When Ba₂HoCu₄O₈ (space group Cmmm) is calculated with r2SCAN meta-GGA, the plasma frequency is 2.40 eV, the rms electron group velocity at E_F is 4.47 ×10⁵ m/s, the electrical resistivity times electron MFP is 39.7 ×10⁻¹⁶ Ω m², the minimum plasma energy ħω_p is 0.53 eV, the ħω_p (max) is 3.97 eV and the resistivity scaling figure of merit ρλ for the best axis is 15.0 ×10⁻¹⁶ Ω m².
We ran r2SCAN meta-GGA on Nb₂MnFeSi₂ (space group P2₁/m) and found that its ρ is 6.96 g/cm³, its E_hull (compound itself excluded from the hull) is 2 meV per atom, its cohesive energy E_c is 5.60 eV atom⁻¹ and its density of states at the Fermi energy is 0.43 per eV per atom.
When BaLa₄Ag₅ (space group P4/mmm) is calculated with r2SCAN meta-GGA, the bulk resistivity times mean free path along the axis where the product is largest is 28.2 ×10⁻¹⁶ Ω m².
When BiAlF₆ (space group R3̄) (8 GPa) is calculated with vdW-DF3-opt2, the volume per atom is 11.8 Å3/atom.